DFT results

Task: estimate the r2SCAN meta-GGA result for orthorhombic Nb14WIr in #65.
Answer: ε′(633 nm) -6.5 and imaginary permittivity ε″ at 633 nm 26

Task: estimate the r2SCAN meta-GGA result for rhombohedral Zr2AgAl3 in #166.
Answer: ε′(633 nm) 2.5 and imaginary permittivity ε″ at 633 nm 19

Q: What does r2SCAN meta-GGA give for tetragonal CrAgAu6 in #123?
A: The ε′(633 nm) is -13 and the imaginary permittivity ε″ at 633 nm is 10.

Q: What does r2SCAN meta-GGA give for tetragonal MgZr3Tc2 in #123?
A: The ε′(633 nm) is 9.1 and the imaginary permittivity ε″ at 633 nm is 26.

Q: What does r2SCAN meta-GGA give for orthorhombic HfCoIn in #63?
A: The ε′(633 nm) is 2.7 and the imaginary permittivity ε″ at 633 nm is 22.

Task: estimate the r2SCAN meta-GGA result for orthorhombic Sc3Pd4Al4 in #71.
Answer: ε′(633 nm) -8.3 and imaginary permittivity ε″ at 633 nm 21

Q: What does r2SCAN meta-GGA give for tetragonal V4Ru5In in #123?
A: The ε′(633 nm) is 8.7 and the imaginary permittivity ε″ at 633 nm is 37.

Task: estimate the r2SCAN meta-GGA result for Y4Mg in I4/mmm.
Answer: ε′(633 nm) 2.1 and imaginary permittivity ε″ at 633 nm 15